First-principles data

TiCu₄ZnGa₂ [P4/mmm] was studied in DFT-r2SCAN, where its real permittivity ε′ at 633 nm equals -3.1 and its imaginary part of the dielectric function at 633 nm equals 25. Na₂SiP₂ [Ibam] was studied in DFT-HSE06, where its calculated Eg^dir equals 2.02 eV.